DFT results

Compound	Space group	Theory	Lowest Γ-point phonon frequency excluding acoustic modes (imaginary reported as negative) [cm-1]	Mean linear thermal expansivity at 300 K [10⁻⁶/K]	in-plane (⊥ c) coefficient of linear thermal expansion at 300 K [10⁻⁶/K]	Linear thermal expansion coefficient parallel to the c axis at 300 K [10⁻⁶/K]	Grüneisen parameter at 300 K	Isobaric heat capacity at 300 K [J/(mol K)]
KLaO2	R-3m, rhombohedral	DFT-PBEsol	88.81	14.22	9.316	24.04	1.409	91.56
α-CuGaO2	-	DFT-PBEsol	130.6	6.898	9.273	2.148	1.107	78.16